Computed values

* BAl4As4Sb [I-4m2, #119], strained +4.5% in shear between [100] and [001]: r2SCAN min. optical phonon freq. at Γ (imag. as negative) 61.65 1/cm